crystal	space group	theory	minimum direct G0W0 band gap (r2SCAN starting point) [eV]	r2SCAN-based G0W0 direct–fundamental gap difference [eV]
BaV₂O₂F₈	No. 2	G0W0@r2SCAN	7.69	0.01